Calculated properties

formula & symmetry & case & theory & remark & result \\
\hline
UMnAsN & P4/nmm & - & r²SCAN+rVV10 & - & formation energy -1.2 eV/atom \\
carbon & R-3m & free-standing 2D crystal, 2 ML & LDA & doubtful: the cells may differ in a second way, such as a distortion that only some of them made, so their differences needn't come from the stated change & cleavage energy 0.1 J/m2 \\